Simulation summary

4H-SiC [P63mc], Sc on Si's site next to a vacancy of Si by HSE06 (remark: Sc_Si–v_Si(-1) can rearrange into a lower defect; Sc_Si–v_Si can rearrange into a lower defect; another spin is within 0.1 eV) => net spin moment (charge -1) 2 μB
cubic Sc2O3 [Ia-3], F on O's site next to F on O's site by HSE06 => net spin moment (charge +2) 0 μB, net spin moment (charge 0) 0 μB, net spin moment (charge -1) 1 μB, net spin moment (charge -2) 0 μB